Simulation summary

| Crystal | Space group | Theory | Result |
|---|---|---|---|
| hexagonal AlLaCa | P6$_3$/mmc, #194 | r2SCAN meta-GGA | absorptive part of the interband relative permittivity at 0.5 eV 30; absorptive part of the interband relative permittivity at 0.75 eV 25; absorptive part of the interband relative permittivity at 1 eV 30; absorptive part of the interband relative permittivity at 1.25 eV 43; absorptive part of the interband relative permittivity at 1.5 eV 26; absorptive part of the interband relative permittivity at 2 eV 21 |
| cubic InHo$_3$N | Pm$\bar{3}$m, #221 | r2SCAN meta-GGA | absorptive part of the interband relative permittivity at 0.5 eV 0.01; absorptive part of the interband relative permittivity at 0.75 eV 0.00; absorptive part of the interband relative permittivity at 1 eV 0.01; absorptive part of the interband relative permittivity at 1.25 eV 5.5; absorptive part of the interband relative permittivity at 1.5 eV 14; absorptive part of the interband relative permittivity at 2 eV 28 |
| orthorhombic Sc$_4$C$_5$ | Pbam, #55 | r2SCAN meta-GGA | absorptive part of the interband relative permittivity at 0.5 eV 17; absorptive part of the interband relative permittivity at 0.75 eV 14; absorptive part of the interband relative permittivity at 1 eV 12; absorptive part of the interband relative permittivity at 1.25 eV 9.7; absorptive part of the interband relative permittivity at 1.5 eV 10; absorptive part of the interband relative permittivity at 2 eV 7.4 |
| GdCu4Au | F-43m | r2SCAN meta-GGA | absorptive part of the interband relative permittivity at 3 eV 12; absorptive part of the interband relative permittivity at 5 eV 7.5 |
| LiSc2MgHg4 | R-3m | r2SCAN meta-GGA | absorptive part of the interband relative permittivity at 3 eV 17; absorptive part of the interband relative permittivity at 5 eV 4.2 |
| orthorhombic AuPdLaSr | Amm2, #38 | r2SCAN meta-GGA | absorptive part of the interband relative permittivity at 0.5 eV 46; absorptive part of the interband relative permittivity at 0.75 eV 39; absorptive part of the interband relative permittivity at 1 eV 27; absorptive part of the interband relative permittivity at 1.25 eV 15; absorptive part of the interband relative permittivity at 1.5 eV 10; absorptive part of the interband relative permittivity at 2 eV 12 |
| monoclinic Sc$_6$SbP$_2$Se$_3$ | C2/m, #12 | r2SCAN meta-GGA | absorptive part of the interband relative permittivity at 3 eV 8.2; absorptive part of the interband relative permittivity at 5 eV 9.2 |
| hexagonal Ni$_5$Gd | P6/mmm, #191 | r2SCAN meta-GGA | absorptive part of the interband relative permittivity at 0.5 eV 74; absorptive part of the interband relative permittivity at 0.75 eV 47; absorptive part of the interband relative permittivity at 1 eV 43; absorptive part of the interband relative permittivity at 1.25 eV 34; absorptive part of the interband relative permittivity at 1.5 eV 27; absorptive part of the interband relative permittivity at 2 eV 24 |
| tetragonal GaPd$_5$Y | P4/mmm, #123 | r2SCAN meta-GGA | absorptive part of the interband relative permittivity at 3 eV 14; absorptive part of the interband relative permittivity at 5 eV 7.0 |
| LaLuNi2Si4 | Amm2 | r2SCAN meta-GGA | absorptive part of the interband relative permittivity at 3 eV 13; absorptive part of the interband relative permittivity at 5 eV 10 |
| cubic ZrCu$_3$Te$_4$ | P$\bar{4}$3m, #215 | r²SCAN+rVV10 | absorptive part of the interband relative permittivity at 0.5 eV 14; absorptive part of the interband relative permittivity at 0.75 eV 4.6; absorptive part of the interband relative permittivity at 1 eV 3.9; absorptive part of the interband relative permittivity at 1.25 eV 2.3; absorptive part of the interband relative permittivity at 1.5 eV 1.7; absorptive part of the interband relative permittivity at 2 eV 0.55 |
| orthorhombic Zn$_3$Pt$_2$Ir | Cmmm, #65 | r2SCAN meta-GGA | absorptive part of the interband relative permittivity at 0.5 eV 22; absorptive part of the interband relative permittivity at 0.75 eV 23; absorptive part of the interband relative permittivity at 1 eV 30; absorptive part of the interband relative permittivity at 1.25 eV 30; absorptive part of the interband relative permittivity at 1.5 eV 26; absorptive part of the interband relative permittivity at 2 eV 19 |